- Au3Bi in Pmmn, #59: r²SCAN Fermi-level density of states g(EF) in the presence of SOC 0.40 per eV per atom